DFT results

AgAu4 (space group I4/m) by r2SCAN => heat of formation -0.04 eV per atom
hexagonal Y₃BO₃N₂ (space group P6̄m2), (101̄1) slab by r2SCAN (remark: may be polar) => surface energy per unit area 1.34 J m⁻²
orthorhombic Sc₂NiRuGa₂ (space group Pmma), superlattice period 1 + 1 by r2SCAN => mean Ni–neighbor distance (12 nearest neighbors) 2.762 Å
tetragonal CsCuBr₂I (space group I4/mmm) by GAM (remark: doubtful: the gap is so narrow that the bands may be inverted) => hole effective mass (harmonic mean over directions) 1.577 m_0